DFT results

* monoclinic CaNi2Sb2 [C2/m]: r2SCAN PDOS(E_F) of calcium 3d orbitals per eV per atom of Ca 0.27, PDOS(E_F) of nickel 3d orbitals per eV per atom of Ni 0.57, PDOS(E_F) of antimony 5s orbitals per eV per atom of Sb 0.035, PDOS(E_F) of antimony 5p orbitals per eV per atom of Sb 0.33
* Hf2Co4P3 [P-62m]: r2SCAN PDOS(E_F) of hafnium 5d orbitals per eV per atom of Hf 0.22, PDOS(E_F) of cobalt 3d orbitals per eV per atom of Co 0.57, PDOS(E_F) of phosphorus 3p orbitals per eV per atom of P 0.14
* cubic CuSbSe [P213]: r2SCAN PDOS(E_F) of copper 3d orbitals per eV per atom of Cu 0.21, PDOS(E_F) of antimony 5s orbitals per eV per atom of Sb 0.024, PDOS(E_F) of antimony 5p orbitals per eV per atom of Sb 0.94, PDOS(E_F) of selenium 4p orbitals per eV per atom of Se 0.24
* tetragonal Sr2In7Si [P-4m2]: r2SCAN PDOS(E_F) of strontium 4d orbitals per eV per atom of Sr 0.13, PDOS(E_F) of indium 5s orbitals per eV per atom of In 0.038, PDOS(E_F) of indium 5p orbitals per eV per atom of In 0.17, PDOS(E_F) of silicon 3p orbitals per eV per atom of Si 0.26
* tetragonal YRh3As [I4mm]: r2SCAN PDOS(E_F) of yttrium 4d orbitals per eV per atom of Y 0.24, PDOS(E_F) of rhodium 4d orbitals per eV per atom of Rh 0.50, PDOS(E_F) of arsenic 4s orbitals per eV per atom of As 0.032, PDOS(E_F) of arsenic 4p orbitals per eV per atom of As 0.22
* tetragonal Mg2MnPd6 [P42/mnm]: r2SCAN PDOS(E_F) of manganese 3d orbitals per eV per atom of Mn 0.20, PDOS(E_F) of palladium 4d orbitals per eV per atom of Pd 0.23
* tetragonal Y2AuZn [P4/mmm]: r2SCAN PDOS(E_F) of yttrium 4d orbitals per eV per atom of Y 0.67, PDOS(E_F) of gold 5d orbitals per eV per atom of Au 0.069, PDOS(E_F) of zinc 3d orbitals per eV per atom of Zn 0.010
* orthorhombic Mg2Au5Ge [Cmmm]: r2SCAN PDOS(E_F) of gold 5d orbitals per eV per atom of Au 0.073, PDOS(E_F) of germanium 4s orbitals per eV per atom of Ge 0.068, PDOS(E_F) of germanium 4p orbitals per eV per atom of Ge 0.43
* tetragonal Hf2TiP2 [P4/mbm]: r2SCAN PDOS(E_F) of hafnium 5d orbitals per eV per atom of Hf 0.29, PDOS(E_F) of titanium 3d orbitals per eV per atom of Ti 0.76, PDOS(E_F) of phosphorus 3p orbitals per eV per atom of P 0.068
* tetragonal MgRuSn4 [I4/mcm]: r2SCAN PDOS(E_F) of ruthenium 4d orbitals per eV per atom of Ru 0.49, PDOS(E_F) of tin 5s orbitals per eV per atom of Sn 0.076, PDOS(E_F) of tin 5p orbitals per eV per atom of Sn 0.12
* monoclinic Sr3Cu4Zn4 [C2/m]: r2SCAN PDOS(E_F) of strontium 4d orbitals per eV per atom of Sr 0.69, PDOS(E_F) of copper 3d orbitals per eV per atom of Cu 0.070, PDOS(E_F) of zinc 3d orbitals per eV per atom of Zn 0.006
* orthorhombic Pd6AuAl2 [Fmmm]: r2SCAN PDOS(E_F) of palladium 4d orbitals per eV per atom of Pd 0.27, PDOS(E_F) of gold 5d orbitals per eV per atom of Au 0.13, PDOS(E_F) of aluminum 3p orbitals per eV per atom of Al 0.26